SevenNet-l3i5 (machine-learned potential) predicts that rhombohedral Al₂B₃P₄As (R3m, no. 160) has an isotropic shear modulus μ (Hill approximation) of 55.15 GPa, a VRH-averaged elastic modulus E of 140.7 GPa, an elastic constant C11 of 163.7 GPa, an elastic constant C12 of 54.68 GPa, an elastic constant C13 of 64.03 GPa and an elastic constant C33 of 279.5 GPa.